Simulation summary

With PET-OMAD-S (machine-learned potential), we obtain for B₅N₃PAs (Imm2, no. 44) a unit cell volume of 165.0 Å³, a number of formula units Z of 2 and a volume per atom of 8.249 Å³.
Calculations on Mg₂SiGeP₄ (I4̄, no. 82) with PET-OMat-S (machine-learned potential) yield a unit cell volume of 350.3 Å³, a number of formula units Z of 2 and a volume per atom of 21.89 Å³.
With r²SCAN+D3(BJ), we obtain for BGaAlP3 (P3m1) a unit cell volume of 104.7 Å³ and a number of atoms in the cell of 6.
Calculations on Os₂MgZn₄Ga (R3̄m, no. 166) with PET-MAD-S 1.6 (machine-learned potential) yield a unit cell volume (hexagonal axes, 24 atoms) of 340.8 Å³.
With PET-MAD-S 1.6 (machine-learned potential), we obtain for Hg2SiTe4 (P1) a unit cell volume (14 atoms) of 487.0 Å³.
With DFT (r2SCAN), we obtain for gamma-lithium orthophosphate a unit cell volume of 312.3 Å³ and a number of atoms in the cell of 32.
Calculations on TiNbNi₂Zn₂ (P3̄m1, no. 164) with HSEsol+SOC yield a unit cell volume (6 atoms) of 78.35 Å³.
Calculations on RbScF₄ (P4/mbm, no. 127) with DFT (LDA) yield a unit cell volume (12 atoms) of 187.5 Å³.
Calculations on Pt₅InPb (P4/mmm, no. 123) with PET-MAD-S 1.6 (machine-learned potential) yield a unit cell volume of 127.0 Å³, a number of formula units Z of 1 and a volume per atom of 18.14 Å³.
With DFT (r2SCAN), we obtain for RbBaCaTeO₅F (P4/nmm, no. 129) a unit cell volume (20 atoms) of 304.2 Å³.
With PET-OMAD-S (machine-learned potential), we obtain for Ga3AlP2As2 (Cmm2) a unit cell volume of 343.1 Å³, a number of formula units Z of 2 and a volume per atom of 21.44 Å³.
Calculations on LuFe₂O₄ (R3̄m, no. 166) with hybrid DFT (HSE06) yield a unit cell volume (hexagonal axes, 21 atoms) of 254.9 Å³.